DFT results

Task: estimate the mTASK result for an oxygen-for-nitrogen substitution (site 3 of 6) in monoclinic ScAl2B3N6 (Cm) (16.7% O).
Answer: net spin moment of the cell 1 μB and largest spin moment on one atom 0.459 μB

Task: estimate the HSE06 result for orthorhombic C4H14F5N2Sc (Ibam).
Answer: theoretical least direct gap 8.82 eV and theoretical band gap with spin-orbit coupling 8.81 eV

Task: estimate the r²SCAN+rVV10 result for Fm-3m barium oxide (100) on top of Ibam silicon disulfide (110), lattice match 2.
Answer: work of separation 0.227 J/m², shortest distance across 3.42 Å and interface dipole -0.286 eV

Q: What does r2SCAN give for the (011) surface of SrGa2Te4 (Cccm)?
A: The surface energy is 0.21 J/m².

Task: estimate the DD-PBE0 result for rhombohedral KAsF6 (R-3) (+3% uniaxial strain along [0001], other dimensions held).
Answer: theoretical band gap 12.44 eV

Q: What does r²SCAN+U give for monoclinic SrMn2F6 (C2/m)?
A: The gap slope with pressure is 1.7 meV/GPa, the theoretical gap slope with log volume is -0.09 eV, the theoretical least direct gap slope with log volume is 0.32 eV, the log moment slope with log volume is 0.01 and the hydrostatic bulk modulus is 51.4 GPa.

Task: estimate the r²SCAN+U result for trigonal TlCdPuBr6 (P-31c).
Answer: site moments (Pu) 4.82 μB

Q: What does r²SCAN+rVV10 give for rhombohedral KNpTeSe (R3m)?
A: The cohesive energy is 4.35 eV/atom and the density is 5.94 g/cm³.

Task: estimate the HSE06 result for hexagonal Cs6AmS4 (P63mc).
Answer: theoretical least direct gap 1.19 eV

Task: estimate the MACE-MPA-0 (machine-learned potential) result for monoclinic Al6P3SbAs2 (Cm).
Answer: elastic Debye temperature 394.7 K

Q: What does vdW-DF-C09 give for trigonal Zn6SSe4Te (P3m1)?
A: The theoretical band gap is 0.56 eV.

Q: What does PBEsol give for a lanthanum-for-strontium substitution in monoclinic Sr2CoB2O6 (C2/m) (1 in 6) (remark: not the ground state)?
A: The net spin moment of the cell is 8 μB and the largest spin moment on one atom is 2.354 μB.

Task: estimate the r2SCAN result for PdPtAl (Pnma).
Answer: shear modulus 64.4 GPa, Young's modulus 175 GPa, Poisson ratio 0.36, density 12.6 g/cm³, hydrostatic bulk modulus 201 GPa and universal anisotropy index 0.28

Q: What does PBEsol give for orthorhombic Fe5Co6Ge (Immm)?
A: The volume is 11.1 Å³ per atom.

Task: estimate the r²SCAN+rVV10 and r²SCAN result for tetragonal Ag2ZnSiTe4 (I-4).
Answer: elastic constant (C11) 66.9 GPa, elastic constant (C12) 41.9 GPa, elastic constant (C13) 43.9 GPa, elastic constant (C33) 60.2 GPa, elastic constant (C44) 22.7 GPa and elastic constant (C66) 23.5 GPa

Q: What does r2SCAN give for monoclinic ZrCu3Si2 (C2/m)?
A: The reflectance (450 nm) is 49 %, the reflectance (550 nm) is 50 %, the reflectance (633 nm) is 49 % and the reflectance (650 nm) is 49 %.

Q: What does HSE06 give for rhombohedral FeScF6 (R-3) (remark: doubtful)?
A: The theoretical band gap is 5.35 eV.

Task: estimate the r²SCAN shifted to the HSE06 gap result for tetragonal Cs3PdF5 (P4/mbm).
Answer: refractive index at long wavelengths 1.56, electronic permittivity 2.44, refractive index at 589 nm 1.58, birefringence at long wavelengths 0.013, birefringence at 589 nm 0.014 and Abbe number 60

Q: What does r²SCAN+rVV10 give for orthorhombic TeO2 (Pnma) (remark: elastically unstable)?
A: The elastic constant (C44) is -2.6 GPa, the elastic constant (C55) is 16.0 GPa and the elastic constant (C66) is -84.1 GPa.

Q: What does r²SCAN+rVV10 give for monoclinic CrTeSe (C2/m)?
A: The volume is 24.0 Å³ per atom.

Task: estimate the r²SCAN+rVV10 result for Cs2SiCl5F (I4mm).
Answer: nearest neighbours (Si–F) 1.65 Å, nearest neighbours (Si–Cl) 2.24 Å and nearest neighbours (Cs–Cl) 3.54 Å

Task: estimate the r2SCAN result for KBiCu2S3 (P-1).
Answer: volume 22.4 Å³ per atom

Q: What does r²SCAN+rVV10 give for MgGeSb2 (I-42d)?
A: The vibrational free energy (50 K) is 28 meV/atom, the vibrational free energy (100 K) is 22 meV/atom, the vibrational free energy (200 K) is -1 meV/atom, the vibrational free energy (298 K) is -35 meV/atom, the vibrational free energy (600 K) is -183 meV/atom and the vibrational free energy (1000 K) is -438 meV/atom.

Task: estimate the r2SCAN result for tetragonal Rh2AgSn2 (P4/mbm).
Answer: unscreened plasma energy of free electrons 4.20 eV, lowest plasmon 12.10 eV, sunlight absorbed by an opaque piece 49 %, daylight through a 10 nm film 30 %, width of hyperbolic range 0.00 eV and mean interband ε2 from 800 to 2500 nm 20

Task: estimate the PET-OMAD-S (machine-learned potential) result for tetragonal CsLiSe (P4/nmm).
Answer: bulk modulus 20 GPa

Task: estimate the r2SCAN result for orthorhombic La2NiAu (Pmc21).
Answer: plasma frequency 2.97 eV, rms Fermi velocity 3.05 ×10⁵ m/s, resistivity times mean free path 18.7 ×10⁻¹⁶ Ω m², lowest plasma frequency 2.77 eV, highest plasma frequency 3.11 eV and resistivity times mean free path along best axis 18.1 ×10⁻¹⁶ Ω m²

Q: What does r2SCAN give for orthorhombic ZrTa2Ru (Immm)?
A: The elastic constant (C44) is 95.5 GPa, the elastic constant (C55) is 75.2 GPa and the elastic constant (C66) is 79.9 GPa.

Q: What does PBEsol give for orthorhombic Sn2S3Se (Ima2) (-1% biaxial strain in the (001) plane)?
A: The lowest optical phonon at the zone centre (negative if imaginary) is 52.53 cm⁻¹, the mean lattice thermal conductivity at 300 K is 4.964 W/(m K) and the mean lattice thermal conductivity at 300 K with a single isotope of each element is 5.034 W/(m K).

Q: What does r2SCAN give for Sc12Fe6Sb (Im-3)?
A: The electrons outside the atoms per formula unit is 0.46.

Task: estimate the r²SCAN+U result for a (0001)-oriented trigonal YCrTeO6 surface (P-31c) (terminated by half a plane of Y, with 3 O beneath).
Answer: filled surface states above valence top 0.84 eV and tensile surface stress averaged over directions -4.6 N/m

Q: What does HSE06 give for rock-salt MgSe?
A: The theoretical least direct gap is 3.52 eV.
Experimentally, MgSe (zincblende, F-43m) has a band gap of 4.0 eV.

Q: What does r²SCAN+rVV10 give for C2/m Ni3Sn4(100) on top of R-3m NaRhO2(0001)?
A: The shortest distance across is 1.91 Å.